DFT results

Task: estimate the r2SCAN+rVV10 result for Rb$_{2}$Ba$_{4}$S$_{5}$ (P2/m, #10).
Answer: magnetic moment 0.00 μB/formula unit

Q: What does PBE+U give for BaCuMnF7 (C2/c)?
A: The total spin moment per formula unit is 0.00 μB.

Q: What does r2SCAN give for NiCu$_{3}$Al$_{7}$ (Cm, #8)?
A: The net moment is 0.00 μB/formula unit.

Q: What does r2SCAN+rVV10 give for CsRb2TaTe5 (P1)?
A: The magnetic moment is 0.00 μB per formula unit.

Q: What does LDA give for CuSnO2 (I4mm) (remark: doubtful)?
A: The net magnetic moment is 0.00 μB per formula unit.

Q: What does LDA+U give for CuSnO$_{3}$ (Pnma, #62) (remark: another spin order may be lower)?
A: The total spin moment per formula unit is 1.05 μB.

Task: estimate the PBEsol result for MoGa$_{2}$SbO$_{8}$ (Cmmm, #65) (remark: not the ground state).
Answer: total magnetic moment 0.95 μB per formula unit

Task: estimate the r2SCAN+rVV10 result for K$_{16}$LiMgV$_{8}$Mn$_{6}$H$_{48}$ (Fm$\bar{3}$m, #225).
Answer: total magnetic moment 41.00 μB/formula unit

Q: What does r2SCAN give for HoCoSi2 (Cmcm) (remark: 4f moments left out)?
A: The total magnetic moment is 0.00 μB/formula unit.

Task: estimate the PBE result for Pd$_{2}$SbI$_{2}$ (R3m, #160).
Answer: magnetic moment 0.00 μB per formula unit

Task: estimate the r2SCAN result for FeCo2B (Pnma).
Answer: magnetic moment per formula unit 5.38 μB

Task: estimate the r2SCAN result for MnPt$_{2}$Zn$_{8}$ (Immm, #71).
Answer: total spin moment 0.00 μB/formula unit

Task: estimate the r2SCAN result for Fe$_{2}$Pt$_{2}$Ni$_{3}$ (C2/m, #12).
Answer: magnetic moment 8.71 μB/formula unit

Q: What does PBE give for NbMnRu$_{2}$ (Fm$\bar{3}$m, #225)?
A: The net magnetic moment is 4.09 μB/formula unit.

Q: What does rMGGAC give for Hf2VS6 (R-3) (remark: another spin order may be lower)?
A: The total spin moment is 1.00 μB per formula unit.

Task: estimate the PBE+D3(BJ) result for VPtSSe$_{3}$ (P3m1, #156) (remark: another spin order may be lower).
Answer: magnetic moment 1.25 μB/formula unit

Task: estimate the PBEsol result for FeCoNi (C2/m) (remark: another spin order may be lower).
Answer: magnetic moment per formula unit 4.80 μB

Q: What does r2SCAN+U give for HgMn$_{15}$O$_{4}$F$_{24}$ (Cm, #8)?
A: The total spin moment is 0.00 μB per formula unit.

Q: What does r2SCAN give for Zr$_{2}$MoTc$_{3}$ (P6$_{3}$/mmc, #194)?
A: The total moment μ$_{tot}$ is 0.00 μB per formula unit.

Q: What does mBEEF give for BaVS3 (Pm-3m) (remark: doubtful; another spin order may be lower)?
A: The magnetic moment per formula unit is 1.00 μB.

Q: What does r2SCAN+rVV10 give for Mn2TiTe6 (C2/m)?
A: The total magnetic moment per formula unit is 6.34 μB.

Q: What does PBEsol give for HfTaTi2O8 (C2/m) (remark: another spin order may be lower)?
A: The total spin moment per formula unit is 0.92 μB.

Q: What does r2SCAN+rVV10 give for Bi$_{5}$Nb$_{3}$O$_{15}$ (Pnc2, #30)?
A: The total moment μ$_{tot}$ is 0.00 μB per formula unit.

Q: What does HSE06 give for La2FeO4 (I4/mmm) (remark: other calculations of this phase find no net moment)?
A: The magnetic moment is 3.88 μB per formula unit.